First-principles data

Task: estimate the PBEsol+DMFT result for Nb2ZrSe4Te2 (space group P-3m1).
Answer: largest persistent d-electron local moment in the paramagnet 0.247 μB, largest equal-time local magnetic moment of any d shell 1.754 μB and mass enhancement factor 1.172

Task: estimate the r2SCAN with HSE06 band edges result for a TaC contact on Ga2AsSb(001) (remark: this method failed a lab check: a barrier's change between two contacts on one III–V crystal; this method failed a lab check: a barrier's change between two nitrides or other such compounds on Si or Ge).
Answer: n-type Schottky barrier 0.0522 eV and p-type Schottky barrier 0.359 eV

Q: What does r2SCAN + SOC give for n-type conduction in La2P3N7 (space group C2/c)?
A: The thermopower S with 1e+18 carriers/cm³ at 600 K is -724 μV K⁻¹, the thermopower S with 1e+19 carriers/cm³ at 600 K is -526 μV K⁻¹, the thermopower S with 1e+20 carriers/cm³ at 600 K is -331 μV K⁻¹ and the thermopower S with 1e+21 carriers/cm³ at 600 K is -156 μV K⁻¹.

Task: estimate the r²SCAN result for La8Ir3Pt2 (space group P-1).
Answer: DOS at EF 0.76 per eV per atom

Q: What does r2SCAN+rVV10 give for ScNiSb(110) with a cubic HfO2(110) overlayer?
A: The work of separation W_sep is 1.74 J/m2, the shortest interfacial contact distance is 2.06 Å and the interfacial dipole energy is -1.53 eV.

Q: What does r²SCAN give for LiZrRuSb (space group F-43m)?
A: The me* is 0.57 m₀.

Q: What does r2SCAN+rVV10 give for the (010) surface of Hg2ZnTe2S (space group Cmc21)?
A: The surface energy is 0.33 J/m2.

Q: What does r²SCAN give for CuIn5S8 (space group F-43m)?
A: The average on-site harmonic force constant for copper is 39 N/m, the average on-site harmonic force constant for indium is 128 N/m and the average on-site harmonic force constant for sulfur is 122 N/m.

Task: estimate the r2SCAN+rVV10 result for CsSrBr2Cl (space group P4/mbm).
Answer: nearest-neighbour Sr–Cl distance 2.84 Å, nearest-neighbour Sr–Br distance 2.99 Å and nearest-neighbour Cs–Br distance 3.66 Å

Task: estimate the r²SCAN result for Y5Au2In (space group I4/mcm).
Answer: nearest-neighbour Y–Au distance 3.00 Å and nearest-neighbour Y–In distance 3.32 Å

Q: What does r²SCAN give for the (001) surface plane of Sr3Al2Ge2 (space group Immm) (Sr-terminated, with Ge beneath)?
A: The electron work function is 1.82 eV.

Task: estimate the r2SCAN+rVV10 result for Rb2CdTiS4 (space group Pmmn).
Answer: convex hull distance ΔE_hull 83 meV atom⁻¹, cohesive energy per atom 3.85 eV atom⁻¹ and density 3.20 g/cc

Task: estimate the r2SCAN with HSE06 band edges result for a vacancy on the O sublattice in Bi4O4Se3 (space group Amm2) (site 2a at 0 0 0.58, in the growth that favours it most) (remark: further charges may be stable; By its imaginary polar vibration the perfect crystal would distort at 0 K, and these numbers are for the undistorted form).
Answer: charge-state +2 formation energy (EF at the VB maximum) 0.86 eV, charge-state 0 formation energy (EF at the VB maximum) 1.84 eV and charge-state -2 formation energy (EF at the VB maximum) 3.40 eV

Task: estimate the HSE06 + SOC result for electrons in AgZn2AlTe4 (space group I-42m).
Answer: highest power factor normalised by the relaxation time at 300 K 4.0 ×10¹⁰ W/(m K² s), highest power factor normalised by the relaxation time at 600 K 15 ×10¹⁰ W/(m K² s) and highest power factor normalised by the relaxation time at 900 K 31 ×10¹⁰ W/(m K² s)

Q: What does r²SCAN give for Ag3O (space group P-31m)?
A: The unscreened plasma frequency is 1.76 eV, the Fermi-surface rms average of vF is 3.52 ×10⁵ m/s, the electrical resistivity times electron MFP is 63.1 ×10⁻¹⁶ Ω m², the minimum plasma frequency is 1.59 eV, the maximum plasma frequency is 2.04 eV and the resistivity scaling figure of merit ρλ for the best axis is 52.0 ×10⁻¹⁶ Ω m².

Q: What does rVV10 give for Ti2STe3 (space group Pm)?
A: The density of states within about 0.2 eV of the Fermi energy is 0.432 states/eV per atom, the Hill shear modulus is 17.63 GPa, the modulus of elasticity (Hill average) is 44.39 GPa and the ν (Hill average) is 0.259.

Task: estimate the r²SCAN result for PdGa6Ge2 (space group P-62m).
Answer: mean atomic volume 17.7 Å³/atom

Task: estimate the r²SCAN result for Mg4In4Ga (space group I4/mmm).
Answer: interband contribution to ε2 at 0.5 eV 166, interband contribution to ε2 at 0.75 eV 85, interband contribution to ε2 at 1 eV 68, interband contribution to ε2 at 1.25 eV 55, interband contribution to ε2 at 1.5 eV 41 and interband contribution to ε2 at 2 eV 24

Task: estimate the r²SCAN result for Cu3Ag (space group Pmmm).
Answer: interband contribution to ε2 at 0.5 eV 23, interband contribution to ε2 at 0.75 eV 9.7, interband contribution to ε2 at 1 eV 3.4, interband contribution to ε2 at 1.25 eV 1.6, interband contribution to ε2 at 1.5 eV 1.0 and interband contribution to ε2 at 2 eV 5.7

Task: estimate the r2SCAN+rVV10 result for Fd-3m C(100) on F-43m ZnSe(100).
Answer: shortest interfacial contact distance 1.91 Å

Q: What does r2SCAN+rVV10 with HSE06 band edges give for Pnnm Bi2O2S(021) on Fd-3m Ge(111), fit 2?
A: The VBO (Bi2O2S relative to Ge) is -1.99 eV and the CBO (Bi2O2S relative to Ge) is -1.32 eV.

Task: estimate the DD-RSH-CAM result for a C atom occupying an As lattice site in ZnSiAsP (space group I2_12_12_1).
Answer: acceptor ionization energy (0/-) 0.04 eV and charge-state transition level (0/-) under the CBM 1.81 eV

Task: estimate the r2SCAN+rVV10 result for Rb3K3SrI8 (space group R-3m).
Answer: effective mass of electrons in the (001) plane 0.36 m₀ and electron effective mass along the c axis 0.35 m₀

Task: estimate the r²SCAN result for a dilute B atom occupying a N lattice site in Al3TiN4 (space group Pm-3m) (remark: with a chemical potential of -2.84 eV for the replaced atom).
Answer: heat of solution ΔH_sol from the pure element 0.44 eV

Task: estimate the r²SCAN result for Ba2PtTiO6 (space group Fm-3m).
Answer: Bader volume averaged over Ba sites 20.3 Å^3, Bader volume averaged over Pt sites 12.0 Å^3, Bader volume averaged over Ti sites 7.0 Å^3 and Bader volume averaged over O sites 11.5 Å^3

Task: estimate the r²SCAN result for RbH2AsO3Se (space group Cm).
Answer: me* 0.58 m₀

Task: estimate the r²SCAN result for Y4Pd3Ga (space group Pmm2).
Answer: density 6.80 g/cc, decomposition energy (negative if stable) 21 meV atom⁻¹, cohesive energy per atom 4.82 eV atom⁻¹ and electronic density of states at the Fermi level N(EF) 0.63 per eV per atom

Q: What does rVV10 give for HfVSe3Te (space group P3m1) (remark: without LO-TO splitting)?
A: The highest-frequency Γ mode without LO–TO splitting is 251 cm⁻¹.

Task: estimate the r²SCAN result for ThCr2Si2-type SrCo2Si2.
Answer: stiffness coefficient c11 220 GPa, stiffness coefficient c12 60.3 GPa, stiffness coefficient c13 53.0 GPa, stiffness coefficient c33 74.8 GPa, stiffness coefficient c44 83.1 GPa and stiffness coefficient c66 94.3 GPa

Q: What does PBEsol, with faces that a learned potential relaxed and DFT didn't give for NaCuS (space group P2_13)?
A: The formation energy of a 5 nm nanoparticle from MLIP-relaxed slabs (no DFT relaxation) is -0.567 eV atom⁻¹.

Task: estimate the r2SCAN+U+rVV10 result for FeGaCl5 (space group C2/c).
Answer: density-of-states mass of conduction electrons 6.6 m₀, electron effective density of states (Nc) at 300 K 4.3e+20 cm⁻³, separation between the lowest conduction band and the next one of the same spin 0.08 eV, effective mass (holes) 17 m₀, density of states effective mass of holes 16 m₀ and valence band effective density of states Nv at 300 K 1.6e+21 cm⁻³

Task: estimate the r2SCAN + SOC result for Ti3Pt4Bi4 (space group I-42m).
Answer: hole-band spin splitting 16 meV, VB spin-splitting coefficient α 0.43 eV Å and energy separation of the spin-split conduction bands 0.00 meV